DFT results

HgCu4 (I4/m) by PBEsol → volume of the unit cell 130.8 Å³, number of atoms in the cell 10
indium gallium sulfide (InGaS₃) (#161) by PW91 → volume of the conventional unit cell (hexagonal axes) 623.6 Å³, number of formula units Z 6
NbTa2VC2 (Pm) by PBEsol → unit-cell volume 77.82 Å³, number of formula units Z 1
potassium molybdenum platinum fluoride (K₄MoPtF₁₂) (#166) by PBE → volume of the unit cell (hexagonal axes, Z = 3) 939.5 Å³, volume per atom 17.40 Å³